DFT results

formula	space group	case	functional	result
Zn8Hf9N18	P3m1	(10-10) surface	r2SCAN	γ_surf 1.4 J/m^2
BiAlS3	P21/c	electrons	HSE06 with spin–orbit coupling	(S²σ/τ)_max at T = 300 K 10 ×10¹⁰ W/(m K² s); (S²σ/τ)_max at T = 600 K 14 ×10¹⁰ W/(m K² s); (S²σ/τ)_max at T = 900 K 16 ×10¹⁰ W/(m K² s)
Mo2Re2FeCoGa2	P-4m2	-	vdW-DF-cx	magnetic moment per atom 0.1 μB per atom
USe2O7	P-1	-	r²SCAN+rVV10	computed direct band gap 2.54 eV; bandgap calculated with spin–orbit coupling (SOC) 2.22 eV